Computed values

Task: estimate the DFT-r2SCAN result for GeS2 [Fdd2].
Answer: magnetic moment per atom 0.00 Bohr magnetons per atom

Q: What does DFT-r2SCAN give for Ba2LaCu6 [P6/mmm]?
A: The L* value is 75, the CIELAB a* is 5, the CIELAB b* (+ yellow, − blue) is -1 and the chroma (C*_ab) is 5.

Task: estimate the DFT-r2SCAN result for Sc2Pt4GaSn [Amm2].
Answer: average imaginary part of the interband relative permittivity (800–2500 nm) 26

Q: What does r2SCAN shifted to the HSE06 gap + spin-orbit coupling give for Li2PdI6 [P-31m]?
A: The calculated absorption edge offset above E_g is 0.02 eV, the direct absorption edge (α = 10 μm⁻¹) is 1.19 eV, the 589 nm absorption coefficient due to k-conserving transitions is 33 per μm and the ideal solar cell efficiency η (thickness L = 0.5 μm, direct absorption) is 28.0 %.

Q: What does DFT-r2SCAN give for Sr2AgAu7 [P-4m2]?
A: The interband imaginary permittivity ε″ at 0.5 eV is 67, the interband imaginary permittivity ε″ at 0.75 eV is 47, the interband imaginary permittivity ε″ at 1 eV is 32, the interband imaginary permittivity ε″ at 1.25 eV is 21, the interband imaginary permittivity ε″ at 1.5 eV is 13 and the interband imaginary permittivity ε″ at 2 eV is 9.6.

Task: estimate the PET-MAD-S 1.6 (machine-learned potential) result for SrCu5Te6 [C2/m].
Answer: G_VRH 14.96 GPa, modulus of elasticity (Hill average) 40.65 GPa, VRH Poisson's ratio 0.359, longitudinal sound velocity v_l (polycrystalline) 3.253 km/s, shear sound speed (polycrystalline) 1.526 km/s and θ_D from elastic constants 174.4 K

Q: What does DFT-r2SCAN give for Zr3Ti4 [P63/m]?
A: The real part of the dielectric constant at a wavelength of 633 nm is -2.6 and the dielectric loss factor ε″ at 633 nm wavelength is 29.

Task: estimate the DFT-r2SCAN result for Hf2Co2Ga [Immm].
Answer: Co–Co nearest-neighbor distance 2.22 Å, minimum Co–Ga interatomic distance 2.47 Å and minimum Hf–Co interatomic distance 2.65 Å

Q: What does r2SCAN with HSE06 band edges give for Ni at the Ta position (Ni_Ta) in calcium pyrotantalate [C2/m] (at the allowed chemical potentials that minimize its formation energy) (remark: further charges may be stable)?
A: The E_f(q = -3, E_F = E_VBM) is 13.54 eV and the E_f(q = -4, E_F = E_VBM) is 20.46 eV.

Q: What does HSE06 + spin-orbit coupling give for the InP–ZnS1−xTex (x = 0.6875) heterointerface on InP(110)?
A: The valence band offset ΔE_v (positive if lower in the second layer) is -0.192 eV, the calculated energy gap of the first layer is 1.384 eV and the calculated energy gap of the second layer is 1.724 eV.

Q: What does r2SCAN+rVV10 give for C10H16Br4Se [C2/c]?
A: The energy separation between the two highest valence bands is 0.00 eV.

Q: What does r2SCAN+rVV10 give for CsEuAsS3 [P21/c]?
A: The conduction-band effective mass 18° off the bc-plane normal is 1.3 m_e, the electron effective mass m_e* at 18° from c is 1.9 m_e and the electron effective mass along b is 3.3 m_e.

Q: What does r2SCAN+rVV10 give for K2(SH)(SeH) [Pm]?
A: The STH binding energy is 0.51 eV and the hole polaron level depth (ε_pol − E_VBM) is 2.07 eV.

Task: estimate the Boltzmann equation in the hybrid HSE06 result for wurtzite-derived zinc silicon nitride (temperature: 300).
Answer: average lattice thermal conductivity at 300 K from the Boltzmann transport equation (HSE06) 54.80 W/m-K, lattice thermal conductivity along the least conductive direction at 300 K (BTE, HSE06) 51.24 W/m-K, max/min LTC anisotropy at 300 K (DFT-HSE06 + BTE) 1.19, mean ratio of phonon linewidth to phonon frequency at 300 K from the Boltzmann equation with HSE06 force constants 0.73 % and relative weight of the Wigner coherence term in κ_lat at 300 K (BTE with the HSE06 hybrid functional) 0.41 %

Q: What does DFT-HSE06 give for nickel germanide [Pmmn]?
A: The average DOS within approximately ±0.2 eV of the Fermi level is 0.232 states/eV per atom and the average Fermi velocity is 7.972 10⁵ m/s.

Q: What does DFT-r2SCAN give for S on O's site next to interstitial F in monoclinic HfO2 [P21/c] (remark: S_O–F_i can rearrange into a lower defect; the host may rearrange around F_i(0); F_i can rearrange into a lower defect)?
A: The pair binding energy (S_O•• + F_i× -> (S_O–F_i)••, positive = bound) is 2.37 eV.

Q: What does DFT-HSE06 give for Zr2TiVN4 [P3m1]?
A: The average DOS within approximately ±0.2 eV of the Fermi level is 0.349 states/eV per atom.

Task: estimate the DFT-HSE06 result for iron(II) selenate [Cmcm] (remark: not the ground state; doubtful: it relaxed to a cell whose proportions differ from the given one's by over 8%).
Answer: calculated E_g 0.00 eV

Q: What does r2SCAN+rVV10 give for La6Bi3Te2Se [C2/m]?
A: The electronic density of states at the Fermi level N(E_F) is 0.45 per eV per atom.

Q: What does DFT-PBEsol give for MgPbCdO2ICl [Cm]?
A: The G_VRH is 14.58 GPa, the modulus of elasticity (Hill average) is 38.55 GPa, the VRH Poisson's ratio is 0.322, the longitudinal sound velocity v_l (polycrystalline) is 3.031 km/s and the shear sound speed (polycrystalline) is 1.553 km/s.

Q: What does r2SCAN+rVV10 give for Ba3ScP3 [P21/c]?
A: The elastic tensor component C11 is 70.4 GPa, the elastic tensor component C12 is 28.2 GPa, the elastic tensor component C13 is 33.7 GPa, the elastic tensor component C22 is 55.1 GPa, the elastic tensor component C23 is 25.0 GPa and the elastic tensor component C33 is 63.0 GPa.

Q: What does r2SCAN+rVV10 give for BiTe2 [C2/m]?
A: The elastic tensor component C44 is 4.5 GPa, the elastic tensor component C55 is 12.4 GPa, the elastic tensor component C66 is 16.5 GPa, the elastic tensor component C15 is 2.0 GPa, the elastic tensor component C25 is -1.3 GPa and the elastic tensor component C35 is 3.2 GPa.

Task: estimate the HSE06 + spin-orbit coupling result for electrons in Ca2GeS3 [Immm].
Answer: maximum S²σ/τ at 300 K 23 ×10¹⁰ W/(m K² s), maximum S²σ/τ at 600 K 58 ×10¹⁰ W/(m K² s) and maximum S²σ/τ at 900 K 100 ×10¹⁰ W/(m K² s)

Q: What does DFT-r2SCAN give for SrCuIn [C2/m]?
A: The C_abs/V of a small sphere in water (400–700 nm) is 26 μm²/μm³ and the C_abs/V of a small sphere in water (700–1350 nm) is 5.1 μm²/μm³.